First-principles data

With MACE-MPA-0 (machine-learned potential), we obtain for Ga2Ti6C [Fm-3m] a lowest optical phonon at the zone centre (negative if imaginary) of 98.80 cm⁻¹.

With GGA-PBEsol, we obtain for PtNb2 [I4/mcm] a lowest optical phonon at the zone centre (negative if imaginary) of 89.87 cm⁻¹.

Calculations on WIn6O12 [R-3] (-1.5% biaxial strain in the (0001) plane) with r²SCAN yield a lowest optical phonon at the zone centre (negative if imaginary) of 97.31 cm⁻¹, a mean electronic relative permittivity of 4.790, a long-wavelength refractive index (mean over directions) of 2.189 and a birefringence (extraordinary less ordinary index) of -0.065.

With optPBE-vdW, we obtain for Pt2AuCu3 [P4/mmm] a lowest optical phonon at the zone centre (negative if imaginary) of 76.27 cm⁻¹.

Calculations on Sr2Se3 [I4_1md] (at 1 GPa) with r²SCAN yield a lowest optical phonon at the zone centre (negative if imaginary) of 19.54 cm⁻¹.

Calculations on ScHgRbF6 [P312] with GGA-PBEsol yield a lowest optical phonon at the zone centre (negative if imaginary) of 47.71 cm⁻¹, a mean electronic relative permittivity of 2.262, a long-wavelength refractive index (mean over directions) of 1.504 and a birefringence (extraordinary less ordinary index) of -0.124.

With PET-OMat-S (machine-learned potential), we obtain for wurtz-stannite CdCu2SiSe4 (+1% uniaxial strain along [100]) a lowest optical phonon at the zone centre (negative if imaginary) of 30.61 cm⁻¹.

Calculations on GaCo2Ge [Fm-3m] (+4.5% biaxial strain in the (001) plane) with r²SCAN yield a lowest optical phonon at the zone centre (negative if imaginary) of 137.3 cm⁻¹.

With HSE, we obtain for GaCo2Y3 [P4/mmm] a lowest optical phonon at the zone centre (negative if imaginary) of 84.65 cm⁻¹.

With PET-OMat-S (machine-learned potential), we obtain for Zn4Cu3Au [P4/mmm] (+4.5% shear strain between [100] and [001]) a lowest optical phonon at the zone centre (negative if imaginary) of 70.82 cm⁻¹.

With GGA-PBEsol, we obtain for Ta4SiC2Sb [P-6m2] a lowest optical phonon at the zone centre (negative if imaginary) of 73.13 cm⁻¹, a resistivity from phonons at 300 K (in the basal plane) of 35.25 μΩ cm, a resistivity from phonons at 300 K (along c) of 34.02 μΩ cm, an electron-phonon coupling constant λ of 0.608 and an electrons' mean free path at 300 K of 4.233 nm.

Calculations on SnN [P-62m] with r²SCAN yield a lowest optical phonon at the zone centre (negative if imaginary) of 72.34 cm⁻¹.